{"compound": "Zn2OSe", "space_group": "P4/nmm", "method": "DFT-r2SCAN", "unit-cell volume (Z = 2) [Å³]": 118.7}
{"compound": "Hf3PtS8", "space_group": "R-3m", "method": "DFT-PBE", "unit-cell volume (hexagonal axes, Z = 3) [Å³]": 804.0}
{"compound": "Ti-Co compound TiCo5", "space_group": "Cmmm", "method": "DFT-r2SCAN", "remark": "doubtful", "unit-cell volume (Z = 2) [Å³]": 137.0}
{"compound": "1T-TiS2", "space_group": "P-3m1", "method": "DFT (LDA)", "unit-cell volume (3 atoms) [Å³]": 51.97}
{"compound": "1T-PtTe2", "method": "r2SCAN+D3(BJ)", "unit-cell volume [Å³]": 74.15, "number of atoms in the cell": 3}
{"compound": "Ga2La2Te2SeS", "space_group": "Pm", "method": "DFT-PBEsol", "unit-cell volume [Å³]": 204.4, "number of formula units Z": 1}
{"compound": "antiperovskite InLa3N", "space_group": "Pm-3m", "method": "PET-MAD-S 1.6 (machine-learned potential)", "unit-cell volume (5 atoms) [Å³]": 133.2}
{"compound": "CuC10N2H6I4Br2", "space_group": "P-1", "method": "r2SCAN+rVV10", "unit-cell volume (25 atoms) [Å³]": 437.5}
{"compound": "Pb5S2I6", "space_group": "C2/m", "method": "DFT-HSE06", "unit-cell volume (Z = 2) [Å³]": 990.9}
{"compound": "Ca-Au-In compound CaAu2In2", "space_group": "Pnma", "method": "DFT-r2SCAN", "unit-cell volume (Z = 4) [Å³]": 471.0}
{"compound": "La2LiNTe2", "space_group": "Ibam", "method": "DFT-PBE", "unit-cell volume (Z = 4) [Å³]": 715.9}
{"compound": "Li-Dy-Co compound LiDyCo", "space_group": "Pnma", "method": "DFT-PBE", "unit-cell volume (Z = 4) [Å³]": 213.7}